Simulation summary

monoclinic C15H14O5 (#4) | r2SCAN+rVV10 shifted to the HSE06 gap | energy at which direct absorption first reaches 1 per micrometre: 4.19 eV | calculated onset energy in excess of the band gap Eg: 0.01 eV | energy at which direct absorption first reaches 10 per micrometre: 4.21 eV | coefficient of direct absorption for 589 nm light: 0.00 per μm | limiting efficiency of a 0.5-micrometre-thick solar cell based on the direct absorption spectrum: 0.0 %